Calculated properties

Y3NTe3 in P2_1/c, neutral Te monovacancy (VTe), 4e (0.01, 0.23, 0.69), Te-rich environment by r2SCAN+rVV10 → defect formation energy without geometry optimisation 4.17 eV, ΔM_net 0.0 μ_B
Ac3Al2RhO9 in P-3m1, neutral O monovacancy (VO), under O-rich conditions, 6i site with fractional coordinates 0.17, 0.83, 0.18 by r²SCAN → defect formation energy without geometry optimisation 5.17 eV, ΔM_net 0.0 μ_B
Ru2Ge3 in Pbcn, neutral Ge vacancy, site 8d at 0.17 0.07 0.59, Ge-rich by r²SCAN → defect formation energy without geometry optimisation 3.37 eV, ΔM_net 0.0 μ_B
La2RhIn8 in P4/mmm, neutral In monovacancy (VIn), 2e (0, 0.5, 0.5), In-rich environment by r²SCAN → defect formation energy without geometry optimisation 1.13 eV, ΔM_net 0.0 μ_B
Ta2W2O11 in R-3m, neutral O monovacancy (VO), 6c position, (x, y, z) = (0, 0, 0.32), oxygen-rich environment by r2SCAN+rVV10 → defect formation energy without geometry optimisation 5.57 eV, ΔM_net 0.0 μ_B
Y10NiAl3 in P63/mmc, neutral Al vacancy, Al-rich by r²SCAN → defect formation energy without geometry optimisation 2.27 eV, ΔM_net -1.5 μ_B
Zr3Cu4Ge2 in P-62m, neutral Zr vacancy, Zr-rich by r²SCAN → defect formation energy without geometry optimisation 3.39 eV, ΔM_net 0.0 μ_B
wurtz-stannite Cu2MgSiS4, neutral S monovacancy (VS), Wyckoff 2a, (x, y, z) = (0, 0.36, 0.89), S-rich chemical potentials by r²SCAN → defect formation energy without geometry optimisation 4.09 eV, ΔM_net 0.0 μ_B
Mo3S4 in P-1, neutral S vacancy, site 2i at 0.06 0.77 0.98, S-rich by r²SCAN → defect formation energy without geometry optimisation 3.50 eV, ΔM_net 0.1 μ_B
FeGaGe in Fddd, neutral Ga monovacancy (VGa), Ga-rich limit by r²SCAN → defect formation energy without geometry optimisation 1.62 eV, ΔM_net 0.1 μ_B
quasi-skutterudite Sr3Rh4Sn13 in Pm-3n, neutral Sr monovacancy (VSr), Sr-rich limit by r²SCAN → defect formation energy without geometry optimisation 3.29 eV, ΔM_net 0.0 μ_B
PuTcB2 in Pnma, neutral Pu monovacancy (VPu), Pu-rich limit by r²SCAN → defect formation energy without geometry optimisation 4.27 eV, ΔM_net 4.6 μ_B